Co5O15Sr6 in C2 by r²SCAN+U -> θ_CW -30 K
BaCo3H2O10V2 in R-3m by r²SCAN+U (remark: Some of its fitted couplings may be false, so none of these values can be relied on) -> θ_CW -10 K
Br3CrH9N3 in P-1 by r²SCAN+U+rVV10 -> θ_CW -0.063 K
Cr3Na3Se8Sn in R-3m by r²SCAN -> θ_CW 101 K
NbNiO6Sr2 in I4/m by r²SCAN -> θ_CW 174 K
Mn3NbO8 in Cc by r²SCAN+U -> θ_CW 33 K
Br3CsNi in P6_3/mmc by r²SCAN+U+rVV10 -> θ_CW -30 K [lab value: Curie-Weiss temperature -85 K]
CrVZr in Imma by r²SCAN -> θ_CW -1660 K
Ba3CaMo2O9 in C2 by r²SCAN+U -> θ_CW 4.8 K
AlGaMnSe4 in I-4 by r²SCAN+rVV10 -> θ_CW -37 K
CoLa4O8 in Cmmm by r²SCAN+U -> θ_CW 8.0 K
F11Mn5O in P1 by r²SCAN+U -> θ_CW 243 K